r2SCAN meta-GGA run on rhombohedral In₂O₄₉P₁₂Si₂Ti₆ in #148 finished: calculated density = 3.08 g/cm3, energy relative to the most stable decomposition products = -5 meV atom⁻¹, cohesive energy = 5.81 eV per atom
DFT-LDA run on 1T-HfS₂ finished: calculated minimum direct band gap = 1.765 eV